First-principles data

- monoclinic Ba3S4I2 (C2/c): r2SCAN+rVV10 energy above hull 0.0 meV/atom, cohesive energy 4.29 eV/atom, density 4.45 g/cm³, formation energy with spin-orbit coupling -1.848 eV/atom
- hexagonal Th5Sn4 (P6_3/mcm): DFT-r2SCAN energy of formation -0.67 eV/atom
- orthorhombic CaMg14ZnO16 (Pmmm): DFT-r2SCAN energy above hull 42 meV/atom, cohesive energy 5.14 eV/atom, density 3.77 g/cm³
- hexagonal Y3Zr3RuBi2 (P-62m): r2SCAN+rVV10 states at Fermi level with spin-orbit coupling 0.82 per eV per atom
- tetragonal AcAgHg2F8 (I-4m2): DFT-r2SCAN computed band gap 1.01 eV
- cubic In3ClF2 (P2_13): r2SCAN+rVV10 density 5.00 g/cm³, cohesive energy 3.34 eV/atom
- Rb2AgCrS4 (Fddd): DFT-HSE06 computed least direct gap 1.40 eV
- orthorhombic MgHf2Pt2 (Immm): DFT-PBEsol volume 18.3 Å³/atom
- cubic MgWFe4 (F-43m): DFT-r2SCAN reflectance (450 nm) 59 %, reflectance (550 nm) 58 %, reflectance (633 nm) 54 %, reflectance (650 nm) 54 %
- rocksalt hafnium carbide: r2SCAN, from the Fermi surface mean plasma frequency 3.74 eV
- rhombohedral MgMnTi2O6 (R3): r2SCAN+U shear modulus 82.8 GPa, Young's modulus 215 GPa, Poisson ratio 0.30, density 4.26 g/cm³, hydrostatic bulk modulus 174 GPa, universal anisotropy index 0.34
- rhombohedral Ca3Pt7Zn2 (R-3m): DFT-r2SCAN shear modulus 58.3 GPa, Young's modulus 154 GPa, Poisson ratio 0.32, density 12.3 g/cm³, hydrostatic bulk modulus 145 GPa, universal anisotropy index 0.36
- hexagonal Sc4C2SbSe (P-6m2): PBEsol with spin–orbit coupling plasma energy (a) 4.0 eV, plasma energy (c) 0.70 eV
- tetragonal ordered AgCl0.75Br0.25 (I-42m), Te_Cl center (site 2 of 2), site fraction 1/12: DFT-HSE06 (remark: doubtful) net spin moment of the cell 1 μB
- Mg2Ga2SeS4 (P-3m1): DFT-HSE06 computed band gap 1.34 eV
- Nb2MoB2 (P4/mbm): DFT-r2SCAN resistivity times mean free path along worst axis 25.1 ×10⁻¹⁶ Ω m²